CeBr3 (P6_3/m) by PBEsol => unit cell volume 235.6 Å³, number of atoms in the cell 8
RbVBr3 (P-3c1) by r2SCAN+U+rVV10 => unit cell volume 888.3 Å³, number of atoms in the cell 30
CoTaNbO6 (Cm) by PBEsol => cell volume V 215.2 Å³, number of atoms in the cell 18
Hf3GeO8 (I-42m) by r2SCAN => unit cell volume 258.7 Å³, number of formula units Z 2